Calculated properties

Q: What does LDA give for HfNb2Au (P4/mmm, tetragonal)?
A: The N(E) within ~0.2 eV of EF is 0.814 states/eV per atom.

Q: What does r2SCAN give for Cu7P12S9Br7 (P6_3mc, hexagonal)?
A: The shortest P–S bond length is 2.08 Å, the shortest Cu–P bond length is 2.14 Å and the shortest Cu–Br bond length is 2.39 Å.